formula, space group, system, method, calculated minimum direct energy gap [eV]
YTeH, "P-6m2, No. 187", "uniaxial strain ∥ [0001]: -3.6%, transverse dimensions constant", r²SCAN, 1.779